Computed values

At the r2SCAN meta-GGA level, Bi3 Pd12 Pt1 (P4/mmm) shows an interband ε2 at 3 eV of 12 and an interband ε2 at 5 eV of 6.2.
According to r²SCAN+U, Cu1 O6 Ru1 Sr2 (I4/m) has an interband ε2 at 3 eV of 6.4 and an interband ε2 at 5 eV of 5.9.
According to r2SCAN meta-GGA, Au2 La1 Sn2 (P2_1/m) has an interband ε2 at 3 eV of 14 and an interband ε2 at 5 eV of 6.8.
According to r2SCAN meta-GGA, Cu1 Ga1 La1 Ni1 Sn1 (P4/nmm) has an interband ε2 at 0.5 eV of 89, an interband ε2 at 0.75 eV of 50, an interband ε2 at 1 eV of 30, an interband ε2 at 1.25 eV of 21, an interband ε2 at 1.5 eV of 20 and an interband ε2 at 2 eV of 13.
According to r2SCAN meta-GGA, Au3 Pd4 Sn2 (C2/m) has an interband ε2 at 3 eV of 9.9 and an interband ε2 at 5 eV of 7.1.
At the r2SCAN meta-GGA level, B2 Ba1 Ir1 Rh1 (I-4m2) shows an interband ε2 at 0.5 eV of 40, an interband ε2 at 0.75 eV of 18, an interband ε2 at 1 eV of 14, an interband ε2 at 1.25 eV of 11, an interband ε2 at 1.5 eV of 11 and an interband ε2 at 2 eV of 9.7.
At the r²SCAN+rVV10 level, Al1 As1 Ba2 Bi1 (P2_1/m) shows an interband ε2 at 3 eV of 9.5 and an interband ε2 at 5 eV of 6.9.
At the r2SCAN meta-GGA level, Ba1 Ga1 Zn1 (P-1) shows an interband ε2 at 3 eV of 15 and an interband ε2 at 5 eV of 4.5.
According to r2SCAN meta-GGA, N1 Sn1 Zr3 (Cmcm) has an interband ε2 at 3 eV of 13 and an interband ε2 at 5 eV of 8.3.
According to r2SCAN meta-GGA, Sc3Zr2Ag (P4/mmm) has an interband ε2 at 0.5 eV of 70, an interband ε2 at 0.75 eV of 59, an interband ε2 at 1 eV of 37, an interband ε2 at 1.25 eV of 31, an interband ε2 at 1.5 eV of 20 and an interband ε2 at 2 eV of 16.
According to r2SCAN meta-GGA, Ca2YGa4 (Immm) has an interband ε2 at 3 eV of 8.9 and an interband ε2 at 5 eV of 7.5.
According to r2SCAN meta-GGA, La3 Pd5 (P-62m) has an interband ε2 at 0.5 eV of 83, an interband ε2 at 0.75 eV of 53, an interband ε2 at 1 eV of 23, an interband ε2 at 1.25 eV of 16, an interband ε2 at 1.5 eV of 13 and an interband ε2 at 2 eV of 15.
According to r2SCAN meta-GGA, TiNiRuPt (Pmmm) has an interband ε2 at 3 eV of 29 and an interband ε2 at 5 eV of 6.8.
According to r²SCAN+U, Cr1 O2 Sn1 (R-3m) has an interband ε2 at 3 eV of 3.0 and an interband ε2 at 5 eV of 4.5.
According to r2SCAN meta-GGA, Mg3 Ru1 Zn8 (P3m1) has an interband ε2 at 0.5 eV of 79, an interband ε2 at 0.75 eV of 58, an interband ε2 at 1 eV of 51, an interband ε2 at 1.25 eV of 35, an interband ε2 at 1.5 eV of 42 and an interband ε2 at 2 eV of 38.
At the r2SCAN meta-GGA level, La6ScMg5 (Cmmm) shows an interband ε2 at 0.5 eV of 59, an interband ε2 at 0.75 eV of 39, an interband ε2 at 1 eV of 35, an interband ε2 at 1.25 eV of 35, an interband ε2 at 1.5 eV of 27 and an interband ε2 at 2 eV of 18.
According to r2SCAN meta-GGA, Ga2 Sr2 Zn1 (C2/m) has an interband ε2 at 0.5 eV of 49, an interband ε2 at 0.75 eV of 29, an interband ε2 at 1 eV of 25, an interband ε2 at 1.25 eV of 24, an interband ε2 at 1.5 eV of 21 and an interband ε2 at 2 eV of 15.
According to r2SCAN meta-GGA, In8Sn2Bi (C2/m) has an interband ε2 at 3 eV of 7.1 and an interband ε2 at 5 eV of 1.8.
According to r2SCAN meta-GGA, B6 Cr2 Ta1 (P6/mmm) has an interband ε2 at 3 eV of 14 and an interband ε2 at 5 eV of 10.
At the r2SCAN meta-GGA level, Pt1 Sn1 Y1 (Pnma) shows an interband ε2 at 0.5 eV of 28, an interband ε2 at 0.75 eV of 23, an interband ε2 at 1 eV of 22, an interband ε2 at 1.25 eV of 21, an interband ε2 at 1.5 eV of 17 and an interband ε2 at 2 eV of 12.
According to r2SCAN meta-GGA, Y3Ag3Ga8 (Immm) has an interband ε2 at 0.5 eV of 51, an interband ε2 at 0.75 eV of 41, an interband ε2 at 1 eV of 37, an interband ε2 at 1.25 eV of 37, an interband ε2 at 1.5 eV of 34 and an interband ε2 at 2 eV of 32.
At the r²SCAN+rVV10 level, La6 Sb2 Se3 Si1 (C2/m) shows an interband ε2 at 0.5 eV of 4.8, an interband ε2 at 0.75 eV of 1.8, an interband ε2 at 1 eV of 1.7, an interband ε2 at 1.25 eV of 3.8, an interband ε2 at 1.5 eV of 5.5 and an interband ε2 at 2 eV of 6.0.
According to r2SCAN meta-GGA, Ag1 Al4 Sr1 (Cmcm) has an interband ε2 at 0.5 eV of 85, an interband ε2 at 0.75 eV of 57, an interband ε2 at 1 eV of 40, an interband ε2 at 1.25 eV of 36, an interband ε2 at 1.5 eV of 35 and an interband ε2 at 2 eV of 30.
According to r2SCAN meta-GGA, CaScPd2Ga2 (P-3m1) has an interband ε2 at 0.5 eV of 62, an interband ε2 at 0.75 eV of 31, an interband ε2 at 1 eV of 20, an interband ε2 at 1.25 eV of 15, an interband ε2 at 1.5 eV of 8.6 and an interband ε2 at 2 eV of 12.
At the r²SCAN+rVV10 level, Sb2 Sr1 Zr1 (R3m) shows an interband ε2 at 0.5 eV of 8.6, an interband ε2 at 0.75 eV of 12, an interband ε2 at 1 eV of 24, an interband ε2 at 1.25 eV of 20, an interband ε2 at 1.5 eV of 12 and an interband ε2 at 2 eV of 7.1.
At the r2SCAN meta-GGA level, Cu2 La1 Zn5 (Immm) shows an interband ε2 at 3 eV of 6.6 and an interband ε2 at 5 eV of 6.5.
According to r²SCAN+rVV10, Cu1 Nb2 Se4 (P3m1) has an interband ε2 at 3 eV of 10 and an interband ε2 at 5 eV of 12.
At the r2SCAN meta-GGA level, C15 NbCo2 (Fd-3m) shows an interband ε2 at 3 eV of 29 and an interband ε2 at 5 eV of 9.2.
According to r2SCAN meta-GGA, Ca1 In6 Ni1 (P4/mmm) has an interband ε2 at 3 eV of 13 and an interband ε2 at 5 eV of 4.0.
According to r2SCAN meta-GGA, Fe1 Ni1 Pt1 Ta1 (Pmmm) has an interband ε2 at 0.5 eV of 47, an interband ε2 at 0.75 eV of 48, an interband ε2 at 1 eV of 41, an interband ε2 at 1.25 eV of 42, an interband ε2 at 1.5 eV of 37 and an interband ε2 at 2 eV of 31.
At the r2SCAN meta-GGA level, YbCo2Al8 (Pbam) shows an interband ε2 at 3 eV of 21 and an interband ε2 at 5 eV of 9.0.
At the r²SCAN+rVV10 level, Ba1 La1 Pt1 Te3 (Cmcm) shows an interband ε2 at 3 eV of 9.6 and an interband ε2 at 5 eV of 7.7.